Calculated properties

crystal & space group & theory & remark & result \\
\hline
Ca3Al3Si2NbO14 & P321 & SevenNet-l3i5 (machine-learned potential) & - & unit-cell volume 282.9 Å³; number of formula units Z 1 \\
rhombohedral ScRbTe$_2$ & R$\bar{3}$m & HSE & - & unit-cell volume (hexagonal axes, 12 atoms) 410.1 Å³ \\
tetragonal In$_2$GaNAs$_2$ & I$\bar{4}$m2 & PBE+D3(BJ) & - & unit-cell volume (12 atoms) 263.0 Å³; volume per atom 21.92 Å³ \\
CdZrNi2In & Cmmm & MACE-MPA-0 (machine-learned potential) & doubtful: it relaxed to a cell whose proportions differ from the given one's by over 8% & unit-cell volume (20 atoms) 349.2 Å³ \\
Ta3NbMn4Co8Sb8 & C2 & r²SCAN & - & unit-cell volume 821.3 Å³; number of formula units Z 2 \\
monoclinic Ta$_8$Zr$_3$C$_7$ & C2/m & r²SCAN & - & unit-cell volume (36 atoms) 493.9 Å³ \\
tetragonal GaMnNi$_2$ & I4/mmm & DFT-LDA & - & unit-cell volume (8 atoms) 89.72 Å³ \\
rhombohedral AlGaSc$_2$S$_6$ & R3m & HSE06+D3 & - & unit-cell volume (hexagonal axes) 608.1 Å³; number of formula units Z 3 \\